Calculated properties

intermetallic Mn₃Bi (P6₃/mmc, #194) by r²SCAN => magnetic moment 0.00 μB per formula unit
cesium thallium plutonium oxide Cs₃Tl₂PuO₆ (C2/m, #12) by r²SCAN => magnetic moment per formula unit 1.00 μB
magnesium cadmium chromium selenide MgCdCr₄Se₈ (F4̄3m, #216) by GGA-PBE => total magnetization 12.00 μB per formula unit
Zn₃O₂Se (P1, #1) by r2SCAN+rVV10 => magnetic moment per formula unit 0.00 μB